Task: estimate the DD-r2SCANH result for RbKPdH₂ (I4mm, tetragonal).
Answer: theoretical minimum direct energy gap 2.515 eV